NaTe2Tl (R-3m, no. 166) by PBEsol+D3 → unit cell volume (hexagonal axes) 351.0 Å³, number of atoms in the cell 12
rubidium pentafluoroaluminate (P4/mmm, no. 123) by DFT-HSE06 → unit cell volume 148.3 Å³, number of atoms in the cell 8
CuIr9V2 (P4/mmm, no. 123) by DFT-r2SCAN → unit cell volume 165.5 Å³, number of atoms in the cell 12
O8Si2SnTi (Immm, no. 71) by SevenNet-0 (machine-learned potential) → unit cell volume 233.5 Å³, number of formula units Z 2
Al3RuSc4 (Im-3m, no. 229) by DFT-PBE → unit cell volume 297.7 Å³, number of formula units Z 2
ordered Mg0.25Zn0.75Se0.125S0.375Te0.5 (Fmm2, no. 42) by DFT-r2SCAN → unit cell volume 1610 Å³, number of atoms in the cell 64
ordered AuAlSe0.5S1.5 (C2, no. 5) by DFT-PBEsol → unit cell volume (16 atoms) 333.3 Å³
B2NSb (P-6m2, no. 187) by rev-vdW-DF2 → unit cell volume 61.61 Å³, number of formula units Z 1
Bi5CsIn2Ti9 (Amm2, no. 38) by r2SCAN+rVV10 → unit cell volume 841.2 Å³, number of formula units Z 2
CoFe4Ir3 (Im-3m, no. 229) by DFT-r2SCAN → unit cell volume (Z = 2) 211.0 Å³
copper monosulfide (P6_3mc, no. 186) by SevenNet-l3i5 (machine-learned potential) → unit cell volume (Z = 4) 141.1 Å³
ordered InAs0.375Sb0.625 (Cm, no. 8) by N12 → unit cell volume 1032 Å³, number of atoms in the cell 32
ordered TaVSi2As1.5P0.5 (I4mm, no. 107) by DFT-PBEsol → unit cell volume (24 atoms) 352.0 Å³, volume per atom 14.67 Å³
PbInF7 (P21/c) by r2SCAN+rVV10 → unit cell volume (Z = 4) 483.8 Å³, volume per atom 13.44 Å³
K2O4RbRe (I-4, no. 82) by DFT-HSE06 → unit cell volume (16 atoms) 318.2 Å³, volume per atom 19.89 Å³
Cl4F2Os (P-1, no. 2) by r2SCAN+rVV10 → unit cell volume (Z = 1) 140.5 Å³
Ga4SeS5 (P1) by DFT-PBE → unit cell volume 232.9 Å³, number of formula units Z 1
Sc2InAlN4 (C2/m) by DFT-PBE → unit cell volume 178.2 Å³, number of formula units Z 2
CdSnCl6 (R-3) by DFT-r2SCAN → unit cell volume (hexagonal axes) 599.6 Å³, number of formula units Z 3
potassium calcium chloride (R3m, no. 160) by DFT-HSE06 → unit cell volume (hexagonal axes, 15 atoms) 474.0 Å³
C12H15Cl2NO2S (Cc, no. 9) by r2SCAN+rVV10 → unit cell volume 1349 Å³, number of atoms in the cell 132
Pt2Se10Sn2Ta (P-3m1, no. 164) by HSE06+D3(BJ) → unit cell volume 326.0 Å³, number of atoms in the cell 15
molybdenum ditelluride (P6_3/mmc, no. 194) by HSE06+D3 → unit cell volume (Z = 2) 137.6 Å³
ErN4Ti3 (P6_3/mmc, no. 194) by DFT-r2SCAN → unit cell volume 166.4 Å³, number of formula units Z 2